- monoclinic GaIn5P4Sb2 (space group No. 6), Pb_{In} (site 1 of 5), 1 in 10: LDA calculated gap between the highest occupied and lowest unoccupied levels 0.000 eV
- tetragonal lanthanum vanadate, Sr_{V}, 1 in 6: DD-PBE0 calculated gap between the highest occupied and lowest unoccupied levels 1.854 eV, net spin magnetic moment per cell 3 μB, largest single-site spin moment (m_max) 0.926 μB
- orthorhombic cadmium mercury zinc selenide (CdHg2Zn3Se6) (space group No. 25): LDA calculated gap between the highest occupied and lowest unoccupied levels 0.129 eV
- HfO2 (space group Pca21), W substituting for Hf, 1 in 8: HSE06 calculated gap between the highest occupied and lowest unoccupied levels 2.776 eV, net spin magnetic moment per cell 2 μB, largest single-site spin moment (m_max) 1.568 μB
- cubic yttrium zinc selenide (Y4ZnSe3) (space group No. 221), neutral V_{Zn}, 32-atom cell: vdW-DF3-opt2 calculated gap between the highest occupied and lowest unoccupied levels 0.000 eV
- tetragonal platinum(II) sulfide (PtS) (space group No. 84), W_{Pt} (site 3 of 3), 1 in 16: DSH calculated gap between the highest occupied and lowest unoccupied levels 0.319 eV, net spin magnetic moment per cell 4 μB, largest single-site spin moment (m_max) 2.588 μB
- Pb3CdS2Se2 (space group R-3m), Ga substituting for Cd, 1 in 4: optB88-vdW calculated gap between the highest occupied and lowest unoccupied levels 0.000 eV
- SnGe2STe2 (space group Pm), As substituting for S (next to 4 Ge and 2 Sn), 1 in 4: HSE06 calculated gap between the highest occupied and lowest unoccupied levels 0.000 eV
- orthorhombic ordered PbS0.75Te0.25 (space group No. 38), I_{Te}, 1 in 4: PBEsol calculated gap between the highest occupied and lowest unoccupied levels 0.000 eV
- monoclinic Ga2In2S3Se3 (space group No. 5), neutral V_{Se} (site 1 of 2), 30-atom cell: r2SCAN+D4 calculated gap between the highest occupied and lowest unoccupied levels 0.000 eV
- trigonal intermetallic SrSn2 (space group No. 164), Ga_{Sn}, 1 in 18: vdW-DF3-opt1 calculated gap between the highest occupied and lowest unoccupied levels 0.000 eV
- CaY2O4 (space group Fd-3m), V substituting for Y, 1 in 16: r2SCANh calculated gap between the highest occupied and lowest unoccupied levels 2.506 eV, net spin magnetic moment per cell 2 μB, largest single-site spin moment (m_max) 1.698 μB
- rhombohedral Al2In5P5Sb2 (space group No. 160): GAM calculated gap between the highest occupied and lowest unoccupied levels 0.000 eV
- monoclinic cesium potassium gallium hydride (CsK23Ga24H24) (space group No. 8): SCAN+rVV10 calculated gap between the highest occupied and lowest unoccupied levels 0.000 eV
- cuprite (copper(I) oxide), Ge_{Cu}, 12.5% Ge: optB86b-vdW calculated gap between the highest occupied and lowest unoccupied levels 0.000 eV
- NaCl-type cadmium selenide, Hf_{Cd}, 3.7% Hf: WC calculated gap between the highest occupied and lowest unoccupied levels 0.000 eV
- In3Al3P4Sb2 (space group P1), neutral In-on-Sb antisite (next to 1 Al and 3 In), 24-atom cell: rev-vdW-DF2 calculated gap between the highest occupied and lowest unoccupied levels 0.000 eV
- orthorhombic ordered In0.25Al0.75As (space group No. 24), neutral As_{In}, 32-atom cell: r2SCAN calculated gap between the highest occupied and lowest unoccupied levels 0.168 eV
- In2Ga3As4Sb (space group Cm): optPBE-vdW (remark: doubtful: the k-points may have missed a band edge, or a crossing of bands) calculated gap between the highest occupied and lowest unoccupied levels 0.050 eV
- K5AuO2Te (space group P4/mmm), Pt substituting for Au, 1 in 4: HSE06 calculated gap between the highest occupied and lowest unoccupied levels 1.808 eV, net spin magnetic moment per cell 1 μB, largest single-site spin moment (m_max) 0.581 μB
- monoclinic potassium dititanate (K2Ti2O5) (space group No. 12), P_{O} (next to 1 Ti), 1 in 20: RS-DDH calculated gap between the highest occupied and lowest unoccupied levels 2.690 eV, net spin magnetic moment per cell 1 μB, largest single-site spin moment (m_max) 0.357 μB
- rhombohedral LAO, Pd_{Al}, 1 in 8: HSE06 calculated gap between the highest occupied and lowest unoccupied levels 1.641 eV, net spin magnetic moment per cell 1 μB, largest single-site spin moment (m_max) 0.593 μB
- trigonal ZnCd7S5Se3 (space group No. 156), I_{Se} (site 1 of 3), 1 in 9: r2SCAN+D4 calculated gap between the highest occupied and lowest unoccupied levels 0.000 eV
- Ti3InN (space group Pm-3m): TM calculated gap between the highest occupied and lowest unoccupied levels 0.000 eV
- rock-salt PbSe (space group Fm-3m), Ti substituting for Pb, 1 in 16: TASK (remark: doubtful: the run may have ended in a false, metastable or unconverged electronic or spin state) calculated gap between the highest occupied and lowest unoccupied levels 0.000 eV